[DFT (r2SCAN)] LaMn3Co9B6 [R3m]: cell volume (hexagonal axes, Z = 3) = 589.4 Å³
[DFT (LDA)] MgAg [Pm-3m]: cell volume (2 atoms) = 34.01 Å³
[PET-MAD-S 1.6 (machine-learned potential)] antifluorite Na2Te: cell volume (Z = 4) = 383.7 Å³
[DFT (PBEsol)] BaPbZr2O6 [P4/mmm]: cell volume = 144.3 Å³, number of atoms in the cell = 10